Calculated properties

- Mn3Cr2Ge3O12 (space group Ia-3d): r2SCAN+U mean Bader charge (Mn) 1.58 e, mean Bader charge (Cr) 1.93 e, mean Bader charge (Ge) 2.43 e, mean Bader charge (O) -1.32 e
- Sr3Pa2PuP6 (space group C2/m): r2SCAN+rVV10 mean Bader charge (Sr) 1.41 e, mean Bader charge (Pa) 1.98 e, mean Bader charge (Pu) 1.58 e, mean Bader charge (P) -1.63 e